RbTaWO6 [Ima2]
functional: r²SCAN
average Rb vibrational frequency ωav: 51 1/cm
average Ta vibrational frequency ωav: 170 1/cm
average W vibrational frequency ωav: 199 1/cm
average O vibrational frequency ωav: 452 1/cm

Pt5Cu2Ge [Pbam]
functional: r²SCAN
imaginary part of the interband dielectric function at 0.5 eV: 96
imaginary part of the interband dielectric function at 0.75 eV: 68
imaginary part of the interband dielectric function at 1 eV: 55
imaginary part of the interband dielectric function at 1.25 eV: 45
imaginary part of the interband dielectric function at 1.5 eV: 31
imaginary part of the interband dielectric function at 2 eV: 21